compound	symmetry	method	remark	result
Fe4NiIn2	C2/m	DFT-r2SCAN	another spin order may be lower	total spin moment per formula unit 10.67 μB
ilmenite FeO₃Ti	-	DFT-PBE	-	magnetic moment 4.0 μB/formula unit
Al₃Fe₂Pt	P4/mmm	SOGGA	other calculations of this phase find no net moment	magnetic moment 0.54 μB/formula unit
BiTe₄Y₅	Immm	r2SCAN+rVV10	-	magnetic moment 0.00 μB/formula unit